Simulation summary

r2SCAN run on In2La (space group Imma, #74) finished: unit cell volume = 341.5 Å³, number of formula units Z = 4, volume per atom = 28.46 Å³
PBE run on Fe8MnZr3 (space group R3m, #160) finished: volume of the unit cell (hexagonal axes) = 501.8 Å³, number of formula units Z = 3
SG4 run on InSc2Mg (space group P4/mmm, #123) finished: unit cell volume (Z = 1) = 87.79 Å³
r2SCAN run on CaRbN (space group P4/nmm, #129) finished: cell volume (Z = 2) = 132.0 Å³
PW91 run on Ga6AsN5 (space group P31m, #157) finished: volume of the unit cell = 163.4 Å³, number of atoms in the cell = 12, volume per atom = 13.62 Å³
PBEsol run on molybdenum monoarsenide (MoAs) (space group P6_3/mmc, #194) finished: cell volume V = 63.14 Å³, number of formula units Z = 2
PBEsol run on SnAlCuMn (space group P4mm, #99) finished: conventional cell volume = 59.96 Å³, number of atoms in the cell = 4
r²SCANh run on V2FeO6 (space group C2/c, #15) finished: conventional cell volume (Z = 8) = 985.7 Å³